Calculations on CrGa3 (space group P42/mnm) with r2SCAN meta-GGA yield a mean Bader charge (Cr) of 0.14 e and a mean Bader charge (Ga) of -0.05 e.
With r2SCAN meta-GGA, we obtain for LaPd15Bi4 (space group P4/mmm) a mean Bader charge (La) of 1.47 e, a mean Bader charge (Pd) of -0.27 e and a mean Bader charge (Bi) of 0.65 e.
Calculations on Y3Ni2Si2 (space group Immm) with r2SCAN meta-GGA yield a mean Bader charge (Y) of 1.65 e, a mean Bader charge (Ni) of -1.04 e and a mean Bader charge (Si) of -1.43 e.
Calculations on La2Mg4NiAu (space group Amm2) with r2SCAN meta-GGA yield a mean Bader charge (La) of 1.11 e, a mean Bader charge (Mg) of 0.94 e, a mean Bader charge (Ni) of -3.02 e and a mean Bader charge (Au) of -2.99 e.
With r2SCAN meta-GGA, we obtain for Rb2TeF8 (space group Imm2) a mean Bader charge (Rb) of 0.94 e, a mean Bader charge (Te) of 3.78 e and a mean Bader charge (F) of -0.71 e.
Calculations on KBiF6 (space group P42/mcm) with r2SCAN meta-GGA yield a mean Bader charge (K) of 0.93 e, a mean Bader charge (Bi) of 3.03 e and a mean Bader charge (F) of -0.66 e.
With r2SCAN meta-GGA, we obtain for GaTi2V2S8 (space group Imm2) a mean Bader charge (Ga) of 1.33 e, a mean Bader charge (Ti) of 1.81 e, a mean Bader charge (V) of 1.48 e and a mean Bader charge (S) of -0.99 e.
Calculations on Ba6MgAu3 (space group P21/m) with r2SCAN meta-GGA yield a mean Bader charge (Ba) of 0.94 e, a mean Bader charge (Mg) of -0.82 e and a mean Bader charge (Au) of -1.60 e.